Computed values

Q: What does r2SCAN give for GaHo3S6 [Cmc21, No. 36]?
A: The volume is 22.5 Å³ per atom.

Q: What does r2SCAN with HSE06 band edges give for vanadium on the Nb site in double perovskite strontium aluminum niobate?
A: The emission FWHM at 300 K for hole capture in charge state -1 is 0.65 eV.

Task: estimate the r2SCAN with HSE06 band edges result for the point defect Ga_Al in Al3GaO6 [P-1, No. 2] (site 2i at 0.2 0.7 0.18, in the growth that favours it most).
Answer: formation energy at the VBM for charge state 0 0.05 eV

Q: What does r2SCAN+rVV10 give for Ba3CmSe7 [Imm2, No. 44]?
A: The average volume of barium atoms by Bader partitioning is 27.2 Å3, the mean atomic basin volume of curium from Bader analysis is 19.6 Å3 and the average volume of selenium atoms by Bader partitioning is 34.3 Å3.

Task: estimate the r2SCAN + spin-orbit coupling result for hafnium diselenide [R-3m, No. 166] (remark: The undoped crystal's own electrons and holes change the coefficient by 10 μV/K or more up to 10¹⁸ per cm³ at 600 K and up to 10¹⁹ at 900 K, and the second set's often at heavier doping and lower temperature too. Those values hang on the gap, and on giving electrons and holes the same relaxation time. r2SCAN usually makes a gap too narrow. HSE06 gives these bands a gap of 0.83 eV).
Answer: n_i(300 K) 6.7e+14 cm^-3, n_i(600 K) 3.8e+17 cm^-3 and n_i(900 K) 4.4e+18 cm^-3

Q: What does r2SCAN give for Sc3AsS [Pnma, No. 62]?
A: The volume is 19.2 Å³ per atom.

Task: estimate the r2SCAN+rVV10 result for MoZrSe3Te [P3m1, No. 156] (at 2 GPa).
Answer: lowest optical phonon frequency at Γ (imaginary shown as negative) 24.93 cm-1

Q: What does r2SCAN+rVV10 give for the (100) surface of PdBi2 [Pa-3]?
A: The surface energy γ is 0.62 J/m^2.